Simulation summary

crystal & space group & case & method & remark & formation energy with Fermi level in mid gap [eV] \\
\hline
ErCuS$_2$ & Pnma & erbium vacancy defect ($\mathrm{Vac_{Er}}$), at the allowed chemical potentials that minimize its formation energy & r²SCAN with HSE06 band edges & - & 0.94 \\
AlTaO4 & C2/m & interstitial O, in the growth that favours it most & r²SCAN with HSE06 band edges & further charges may be stable & 2.78 \\
Li$_3$SbO$_4$ & P2/c & antimony on the lithium site ($\mathrm{Sb_{Li}}$), 2e site at (0, 0.07, 0.25), most favorable growth conditions for the defect & r²SCAN with HSE06 band edges & further charges may be stable & 1.36 \\
Nb$_3$TeI$_7$ & P3m1 & fluorine-on-iodine substitution ($\mathrm{F_{I}}$), Wyckoff position 3d (0.83, 0.17, 0.74), chemical potentials set by the host's decomposition products & r²SCAN+rVV10 with HSE06 band edges & - & 0.65 \\
AgZnPO4 & P21/c & Al on Zn's site, in the growth that favours it most & r²SCAN with HSE06 band edges & further charges may be stable & 0.80 \\
Cu$_2$Ga$_2$Se$_3$S & C2 & fluorine-on-sulfur substitution ($\mathrm{F_{S}}$), at the allowed chemical potentials that minimize its formation energy & r²SCAN with HSE06 band edges & - & 1.58 \\
MgCdTe$_2$ & P3m1 & lithium-on-cadmium substitution ($\mathrm{Li_{Cd}}$), at the allowed chemical potentials that minimize its formation energy & r²SCAN+rVV10 with HSE06 band edges & further charges may be stable & 0.19 \\
In$_2$SnO$_5$ & Cmcm & oxygen vacancy defect ($\mathrm{Vac_{O}}$), Wyckoff site 8f, x = 0, y = 0.05, z = 0.12, optimal growth conditions for forming this defect & r²SCAN with HSE06 band edges & - & -0.73 \\
rock-salt PbSe & Fm-3m & Bi on Pb's site, in the growth that favours it most & r²SCAN+rVV10 with HSE06 band edges & further charges may be stable & -0.01 \\
wurtzite ZnO & - & oxygen vacancy defect ($\mathrm{Vac_{O}}$), at the allowed chemical potentials that minimize its formation energy & r²SCAN with HSE06 band edges & further charges may be stable & 0.30 \\
MgCuAs & P4/nmm & arsenic vacancy defect ($\mathrm{Vac_{As}}$), at the allowed chemical potentials that minimize its formation energy & r²SCAN with HSE06 band edges & further charges may be stable & 2.52 \\
Al$_5$C$_3$N & P6$_3$/mmc & nickel-on-aluminum substitution ($\mathrm{Ni_{Al}}$), Wyckoff 4f, x = 1/3, y = 2/3, z = 0.05, chemical potentials most favourable to this defect & r²SCAN with HSE06 band edges & - & 3.11 \\